| formula | space group | functional | unit cell volume [Å³] | number of atoms in the cell |
|---|---|---|---|---|
| TaB2 | P6_3/mmc, hexagonal | DFT-LDA | 113.2 | 12 |